Calculated properties

According to PET-MAD-S 1.6 (machine-learned potential), ZrWN [Cm] has a volume of the unit cell (18 atoms) of 247.1 Å³ and a volume per atom of 13.73 Å³.

According to DFT-PBEsol, HfCo2 [Fd-3m] has a cell volume V (24 atoms) of 310.3 Å³.

At the DFT-PBEsol level, CuIn3As2S2 [P-4m2] shows a conventional cell volume (Z = 1) of 194.5 Å³.

At the rigid-ion Morse (force field) level, rock-salt BaO [Fm-3m] shows a volume of the unit cell of 166.5 Å³ and a number of formula units Z of 4.

According to DFT-PBE, In2PSb [P3m1] has a unit cell volume of 125.2 Å³ and a number of atoms in the cell of 4.

At the r2SCAN+SOC level, LuScIn4S8 [C2/m] shows a unit cell volume (28 atoms) of 669.2 Å³.

At the PET-OMAD-S (machine-learned potential) level, WMoPt2 [I4/mmm] shows a unit-cell volume of 119.5 Å³ and a number of formula units Z of 2.

At the DFT-PBEsol level, Zn4Hg2Se2TeS3 [C2] shows a volume of the unit cell (24 atoms) of 565.0 Å³.

According to SevenNet-l3i5 (machine-learned potential), HfNbVSi6 [P2] has a unit cell volume (Z = 1) of 131.6 Å³ and a volume per atom of 14.62 Å³.

According to DFT (r2SCAN), Cs2CuSbSe4 [Fddd] has a unit cell volume of 2248 Å³, a number of atoms in the cell of 64 and a volume per atom of 35.12 Å³.

According to MACE-MPA-0 (machine-learned potential), Li4Cl3F [Pm-3m] has a volume of the unit cell (8 atoms) of 126.1 Å³ and a volume per atom of 15.77 Å³.

At the DFT (r2SCAN) level, Y2Pd3Al5 [Cmc21] shows a unit cell volume (Z = 4) of 724.4 Å³ and a volume per atom of 18.11 Å³.

At the DFT (r2SCAN) level, Mg2V2O7 [C2/c] shows a volume of the unit cell of 586.1 Å³ and a number of atoms in the cell of 44.

At the r2SCAN+rVV10 level, InGaS [P31m] shows a unit cell volume (Z = 3) of 196.8 Å³.

At the hybrid DFT (HSE06) level, HfRu2Ga [P4/mmm] shows a unit cell volume (Z = 1) of 60.09 Å³.

At the RPBE level, GaF3 [R-3c] shows a unit cell volume (hexagonal axes) of 319.2 Å³ and a number of atoms in the cell of 24.

According to r2SCAN+D3(BJ), Pt2S3Te [P3m1] has a volume of the conventional unit cell of 120.1 Å³ and a number of formula units Z of 1.

At the r2SCAN+D3 level, Ag2MoI4O14 [C2/c] shows a volume of the conventional unit cell (84 atoms) of 1210 Å³ and a volume per atom of 14.40 Å³.

According to r2SCAN+SOC, ZrHfRu2 [P4/mmm] has a unit-cell volume of 68.32 Å³, a number of formula units Z of 1 and a volume per atom of 17.08 Å³.

At the WC level, AgSbTe2 [R-3m] shows a unit cell volume (hexagonal axes) of 325.8 Å³ and a number of formula units Z of 3.

At the DFT (r2SCAN) level, Ra2Pd2AgTl [Cm] shows a volume of the unit cell (Z = 2) of 353.6 Å³ and a volume per atom of 29.47 Å³.

At the r2SCAN+D3(BJ) level, ZrClBr2 [Cmcm] shows a unit cell volume (Z = 4) of 470.5 Å³.

At the vdW-DF3-opt2 level, BeMg3Se4 [I-42m] shows a unit cell volume (16 atoms) of 380.8 Å³ and a volume per atom of 23.80 Å³.

According to DFT-PBEsol, Zr2CuAuIn [Cmmm] has a unit-cell volume (Z = 4) of 375.8 Å³.